Calculations on LaSeH in P-6m2 with MACE-MPA-0+D3(BJ) (machine-learned potential) yield a cell volume V of 57.30 Å³, a number of atoms in the cell of 3 and a volume per atom of 19.10 Å³.
With MACE-MPA-0 (machine-learned potential), we obtain for PdPtSe2 in P-3m1 a cell volume V of 77.73 Å³, a number of formula units Z of 1 and a volume per atom of 19.43 Å³.
With r2SCAN meta-GGA, we obtain for ordered Hf0.5Zr0.5O2 in Pmmn a cell volume V (12 atoms) of 134.4 Å³.
Calculations on SrCaMg4As2P2 in Cmmm with r2SCAN meta-GGA yield a cell volume V of 458.8 Å³ and a number of atoms in the cell of 20.